Mn5Ti3Ge2O20 [P2/c] / r²SCAN+U (remark: the magnetic order is undecided) / magnetic moment per formula unit: 3.0 μB
TaMn2S6 [C2/m] / HSE12 (remark: other calculations of this phase find no net moment) / net magnetic moment: 6.60 μB/formula unit